{"compound": "cubic ZrTiMn4", "space_group": "F-43m", "method": "PBEsol+SOC", "net moment per formula unit [μB]": 2.41}
{"compound": "ScAlO3 perovskite", "method": "DFT (PBEsol)", "net moment per formula unit [μB]": 0.00}
{"compound": "orthorhombic LaMn2Ni3", "space_group": "Cmmm", "method": "r2SCAN meta-GGA", "net moment per formula unit [μB]": 0.00}
{"compound": "BaAg2Se2", "space_group": "P-3m1", "method": "HSEsol", "net moment per formula unit [μB]": 0.00}
{"compound": "orthorhombic RaGdAuSe3", "space_group": "Cmcm", "method": "r2SCAN+rVV10", "net moment per formula unit [μB]": 0.00}
{"compound": "Hf5MnSb2", "space_group": "I4/mcm", "method": "DFT (PBE)", "net moment per formula unit [μB]": 0.90}
{"compound": "monoclinic MgMnF4", "space_group": "P2/c", "method": "r2SCAN+U", "remark": "the magnetic order is undecided", "net moment per formula unit [μB]": 5.00}
{"compound": "rhombohedral Zr3NbCo8", "space_group": "R3m", "method": "r2SCAN meta-GGA", "net moment per formula unit [μB]": 9.5}
{"compound": "Cs2NiO3", "space_group": "C2/c", "method": "r2SCAN+U", "net moment per formula unit [μB]": 2.00}
{"compound": "tetragonal TbCo2Ge2", "space_group": "I4/mmm", "method": "r2SCAN meta-GGA", "remark": "4f moments left out", "net moment per formula unit [μB]": 0.00}
{"compound": "rhombohedral Tl2Sn(BO3)2", "space_group": "R-3m", "method": "HSE06 hybrid DFT", "net moment per formula unit [μB]": 0.00}
{"compound": "tetragonal Lu3Si2", "space_group": "P4/mbm", "method": "r2SCAN meta-GGA", "remark": "the magnetic order is undecided", "net moment per formula unit [μB]": 0.31}